Calculations on CsKSn2As2 (space group P3m1) with r2SCAN yield a calculated band gap E_g of 0.5 eV.